triclinic ordered Hf0.25Zr0.75O2 (space group P1)
functional: r2SCAN meta-GGA
RMS atomic displacement (Hf, a axis, 298 K): 0.054 angstrom
u_rms(Hf) along b at 298 K: 0.054 angstrom
rms vibrational amplitude of hafnium in the c direction at 298 K: 0.053 angstrom
RMS atomic displacement (Zr, a axis, 298 K): 0.055 angstrom
u_rms(Zr) along b at 298 K: 0.055 angstrom
rms vibrational amplitude of zirconium in the c direction at 298 K: 0.054 angstrom

NaYP2O7 (space group P21)
functional: r2SCAN meta-GGA
RMS atomic displacement (Na, a axis, 298 K): 0.139 angstrom
u_rms(Na) along b at 298 K: 0.129 angstrom
rms vibrational amplitude of sodium in the c direction at 298 K: 0.142 angstrom
RMS atomic displacement (Y, a axis, 298 K): 0.081 angstrom
u_rms(Y) along b at 298 K: 0.097 angstrom
rms vibrational amplitude of yttrium in the c direction at 298 K: 0.090 angstrom

Mn2TiS4 (space group Imma)
functional: r2SCAN meta-GGA
RMS atomic displacement (Mn, a axis, 298 K): 0.104 angstrom
u_rms(Mn) along b at 298 K: 0.105 angstrom
rms vibrational amplitude of manganese in the c direction at 298 K: 0.115 angstrom
RMS atomic displacement (Ti, a axis, 298 K): 0.115 angstrom
u_rms(Ti) along b at 298 K: 0.117 angstrom
rms vibrational amplitude of titanium in the c direction at 298 K: 0.105 angstrom

orthorhombic Mo3 O12 Y2 (space group Pba2)
functional: r2SCAN meta-GGA
RMS atomic displacement (Y, a axis, 298 K): 0.083 angstrom
u_rms(Y) along b at 298 K: 0.082 angstrom
rms vibrational amplitude of yttrium in the c direction at 298 K: 0.083 angstrom
RMS atomic displacement (Mo, a axis, 298 K): 0.084 angstrom
u_rms(Mo) along b at 298 K: 0.083 angstrom
rms vibrational amplitude of molybdenum in the c direction at 298 K: 0.081 angstrom

orthorhombic Fe1 Gd3 O6 (space group Cmc21)
functional: r2SCAN+U
RMS atomic displacement (Gd, a axis, 298 K): 0.066 angstrom
u_rms(Gd) along b at 298 K: 0.068 angstrom
rms vibrational amplitude of gadolinium in the c direction at 298 K: 0.065 angstrom
RMS atomic displacement (Fe, a axis, 298 K): 0.078 angstrom
u_rms(Fe) along b at 298 K: 0.071 angstrom
rms vibrational amplitude of iron in the c direction at 298 K: 0.060 angstrom

trigonal Mn1 O6 Te1 Zn1 (space group P-31c)
functional: r2SCAN+U
rms vibrational amplitude of oxygen in the c direction at 298 K: 0.076 angstrom
O RMS displacement ⊥ c at 298 K: 0.071 angstrom

orthorhombic Fe1 Li1 O2 (space group Pna21)
functional: r2SCAN+U
RMS atomic displacement (O, a axis, 298 K): 0.086 angstrom
u_rms(O) along b at 298 K: 0.086 angstrom
rms vibrational amplitude of oxygen in the c direction at 298 K: 0.090 angstrom

tetragonal As1 Gd1 O1 Zn1 (space group P4/nmm)
functional: r2SCAN meta-GGA
rms vibrational amplitude of gadolinium in the c direction at 298 K: 0.083 angstrom
Gd RMS displacement ⊥ c at 298 K: 0.076 angstrom
rms vibrational amplitude of zinc in the c direction at 298 K: 0.119 angstrom
Zn RMS displacement ⊥ c at 298 K: 0.100 angstrom
rms vibrational amplitude of arsenic in the c direction at 298 K: 0.091 angstrom
As RMS displacement ⊥ c at 298 K: 0.094 angstrom

triclinic P1 S2 Sc1 Se2 (space group P-1)
functional: r2SCAN+rVV10
RMS atomic displacement (Se, a axis, 298 K): 0.117 angstrom
u_rms(Se) along b at 298 K: 0.105 angstrom
rms vibrational amplitude of selenium in the c direction at 298 K: 0.149 angstrom
RMS atomic displacement (S, a axis, 298 K): 0.114 angstrom
u_rms(S) along b at 298 K: 0.142 angstrom
rms vibrational amplitude of sulfur in the c direction at 298 K: 0.135 angstrom

trigonal Ir1 O6 Sn1 Sr1 (space group P-31c)
functional: r2SCAN meta-GGA
rms vibrational amplitude of strontium in the c direction at 298 K: 0.078 angstrom
Sr RMS displacement ⊥ c at 298 K: 0.096 angstrom
rms vibrational amplitude of tin in the c direction at 298 K: 0.091 angstrom
Sn RMS displacement ⊥ c at 298 K: 0.068 angstrom
rms vibrational amplitude of iridium in the c direction at 298 K: 0.082 angstrom
Ir RMS displacement ⊥ c at 298 K: 0.063 angstrom

hexagonal Al1 Cs1 F4 (space group P-62m)
functional: r2SCAN meta-GGA
rms vibrational amplitude of cesium in the c direction at 298 K: 0.107 angstrom
Cs RMS displacement ⊥ c at 298 K: 0.154 angstrom
rms vibrational amplitude of aluminum in the c direction at 298 K: 0.075 angstrom
Al RMS displacement ⊥ c at 298 K: 0.085 angstrom
rms vibrational amplitude of fluorine in the c direction at 298 K: 0.120 angstrom
F RMS displacement ⊥ c at 298 K: 0.116 angstrom

triclinic Ca3 O12 Si3 V2 (space group P-1)
functional: r2SCAN+U
RMS atomic displacement (Si, a axis, 298 K): 0.057 angstrom
u_rms(Si) along b at 298 K: 0.057 angstrom
rms vibrational amplitude of silicon in the c direction at 298 K: 0.057 angstrom
RMS atomic displacement (O, a axis, 298 K): 0.071 angstrom
u_rms(O) along b at 298 K: 0.071 angstrom
rms vibrational amplitude of oxygen in the c direction at 298 K: 0.071 angstrom